Calculated properties

- SrCa3Ru2Ga2 (Cm): r2SCAN meta-GGA unit cell volume 952.2 Å³, number of formula units Z 4, volume per atom 29.76 Å³
- VNi₂Si₂ (I4/mmm): N12 unit cell volume (10 atoms) 121.1 Å³
- ZrO2 (P42/nmc): DFT-LDA cell volume V 64.12 Å³, number of atoms in the cell 6, volume per atom 10.69 Å³
- MgNi₁₁ (C2/m): r2SCAN meta-GGA unit cell volume 260.9 Å³, number of formula units Z 2
- CuRhCl₄ (P1̄): r2SCAN+rVV10 cell volume V (12 atoms) 242.4 Å³, volume per atom 20.20 Å³
- PbAl₂HfO₆ (P4/mmm): DFT (PBE) cell volume V 104.5 Å³, number of atoms in the cell 10
- Pt3Ga2Si4 (P-3m1): r2SCAN meta-GGA volume of the unit cell 146.9 Å³, number of atoms in the cell 9
- ordered Sn₀.₅Ge₀.₂Si₀.₃ (R3m): rev-vdW-DF2 volume of the conventional unit cell (hexagonal axes) 872.9 Å³, number of atoms in the cell 30, volume per atom 29.10 Å³
- TeO₂ (P6₂): HSE06 hybrid DFT unit cell volume (9 atoms) 163.3 Å³, volume per atom 18.14 Å³
- antifluorite Mg2Ge (Fm-3m): HSE06 hybrid DFT unit cell volume (12 atoms) 259.0 Å³, volume per atom 21.58 Å³
- HfIrSb (P-42m): DFT-LDA conventional cell volume 248.4 Å³, number of formula units Z 4, volume per atom 20.70 Å³
- TaPd₂Au (Fmmm): HSE06 hybrid DFT unit cell volume 251.6 Å³, number of formula units Z 4, volume per atom 15.72 Å³
- MnPd₃ (P6₃/mmc): r2SCAN meta-GGA conventional cell volume (Z = 2) 119.4 Å³
- Mn2NbV3O12 (C2/m): r2SCAN+U conventional cell volume (72 atoms) 841.7 Å³, volume per atom 11.69 Å³
- VCrP8 (C2): r2SCAN meta-GGA (remark: doubtful: a missing or small moment may come from starting with too little spin, or none) unit cell volume 306.2 Å³, number of formula units Z 2, volume per atom 15.31 Å³
- ordered PbS₀.₅Se₀.₅ (Fmmm): DFT (PBEsol) cell volume 1727 Å³, number of atoms in the cell 64
- Nb₄BeSi (P4/mcc): r2SCAN meta-GGA volume of the conventional unit cell 187.0 Å³, number of formula units Z 2
- CaCu₄P₂ (R3̄m): r2SCAN+D3(BJ)-ATM unit cell volume (hexagonal axes, Z = 3) 304.3 Å³, volume per atom 14.49 Å³
- HfTa₂ON₄ (Cmcm): r2SCAN meta-GGA cell volume (32 atoms) 426.6 Å³
- NiPt (Cmcm): r2SCAN meta-GGA cell volume (Z = 4) 106.4 Å³
- La2CrMoO6 (I4/m): DFT (PBE) conventional cell volume 249.4 Å³, number of formula units Z 2
- KYCl₄ (P2/c): r2SCAN0 conventional cell volume (Z = 2) 385.4 Å³, volume per atom 32.12 Å³
- NaCl-type CsH: BLYP volume of the conventional unit cell (Z = 4) 287.0 Å³
- ordered Sc₀.₅Ga₀.₂₅Al₀.₂₅N (P3m1): DFT (PBEsol) unit cell volume (16 atoms) 200.4 Å³, volume per atom 12.53 Å³